According to r²SCAN+U, Ba$_3$Mo$_2$O$_8$ (C2, #5) has a unit cell volume of 439.4 Å³ and a number of atoms in the cell of 26.
At the GGA-PBEsol level, NaCl-type mercuric telluride shows a unit cell volume (8 atoms) of 217.0 Å³.
At the GGA-PBEsol level, CoO$_2$Pt delafossite shows a unit cell volume (hexagonal axes) of 121.1 Å³ and a number of formula units Z of 3.
According to r²SCAN, HfN$_3$Ta$_5$ (Cm, #8) has a unit cell volume of 243.7 Å³ and a number of atoms in the cell of 18.
According to PBE+D3, langasite-type catangasite has a unit cell volume of 285.9 Å³ and a number of formula units Z of 1.
At the mBEEF level, CaK$_2$O$_4$Sn (P2/m, #10) shows a unit cell volume of 122.4 Å³ and a number of atoms in the cell of 8.
At the r²SCAN level, Ge$_2$Mg$_3$O$_{12}$Si$_2$Zn (P1, #1) shows a unit cell volume of 211.2 Å³ and a number of formula units Z of 1.
At the GGA-PBEsol level, AlAs$_5$Ga$_2$In$_2$ (Imm2, #44) shows a unit cell volume of 495.6 Å³ and a number of formula units Z of 2.
According to r²SCAN+rVV10, Ba3CeSe7 (Imm2) has a unit cell volume of 680.9 Å³ and a number of atoms in the cell of 22.
At the r²SCAN level, Al$_2$Ti$_3$Zn$_2$ (Immm, #71) shows a unit cell volume of 221.1 Å³ and a number of formula units Z of 2.
According to GGA-PBE, YNiP (Pnma) has a unit cell volume (Z = 4) of 194.5 Å³.
According to GGA-PBE, Al$_2$Ti (I4/mmm, #139) has a unit cell volume of 97.64 Å³ and a number of formula units Z of 2.
At the r²SCAN level, Nb$_7$Ni$_3$O$_{20}$ (P-1, #2) shows a unit cell volume (Z = 2) of 671.4 Å³ and a volume per atom of 11.19 Å³.
At the r²SCAN level, Rb2ZrBr5I (I4mm) shows a unit cell volume of 658.6 Å³ and a number of formula units Z of 2.
According to PET-OMat-S (machine-learned potential), hcp tantalum metal (P6$_3$/mmc, #194) has a unit cell volume (2 atoms) of 37.53 Å³ and a volume per atom of 18.77 Å³.
According to EAM (force field), AlW$_6$ (Fmmm, #69) has a unit cell volume (28 atoms) of 453.9 Å³.
At the r²SCAN level, As$_{23}$Ir$_8$N (Pm, #6) shows a unit cell volume (Z = 1) of 603.5 Å³.
At the r²SCAN level, AgLa$_5$O$_7$S$_5$Ti$_2$ (Pnma, #62) shows a unit cell volume of 1435 Å³ and a number of atoms in the cell of 80.
At the HSE level, rock salt indium(III) phosphide (Fm-3m, #225) shows a unit cell volume of 164.5 Å³ and a number of formula units Z of 4.
At the revPBE+D3 level, indium(III) antimonide shows a unit cell volume of 277.1 Å³, a number of atoms in the cell of 8 and a volume per atom of 34.64 Å³.
According to HSE, Rb$_2$Se$_2$Te (Cmc2$_1$, #36) has a unit cell volume (20 atoms) of 731.8 Å³.
At the MACE-MPA-0 (machine-learned potential) level, Ag$_2$AuSe$_4$TiTl (P-42m, #111) shows a unit cell volume of 265.5 Å³ and a number of atoms in the cell of 9.
According to mBEEF, CdCo$_2$Mg (P4/mmm, #123) (remark: not the ground state; doubtful) has a unit cell volume of 60.06 Å³ and a number of atoms in the cell of 4.
According to PBEsol+D3, AsBiLa$_2$ (P4/mmm, #123) has a unit cell volume (Z = 1) of 125.3 Å³.
At the HSE level, TaNbWMo (I4/mmm) shows a unit cell volume of 265.1 Å³ and a number of formula units Z of 4.
At the r²SCAN+rVV10 level, ScIrGe (P-62m) shows a unit cell volume (9 atoms) of 146.3 Å³.
According to SCAN, tantalum monocarbide (P6$_3$/mmc, #194) has a unit cell volume of 51.60 Å³ and a number of atoms in the cell of 4.
At the rigid-ion Morse (force field) level, Ba$_2$O$_6$TiZr (P4mm, #99) shows a unit cell volume of 138.5 Å³ and a number of formula units Z of 1.
At the r²SCAN level, LaOs2Al2B (P4/mmm) shows a unit cell volume of 101.2 Å³ and a number of atoms in the cell of 6.
According to BEEF-vdW, AuBi$_4$CuIn$_2$ (P3m1, #156) has a unit cell volume (8 atoms) of 236.0 Å³.
According to r²SCAN, NaNiO$_4$V (Imma, #74) has a unit cell volume of 298.5 Å³, a number of formula units Z of 4 and a volume per atom of 10.66 Å³.
At the GGA-PBE level, GeSiW (I4mm, #107) shows a unit cell volume of 87.31 Å³ and a number of atoms in the cell of 6.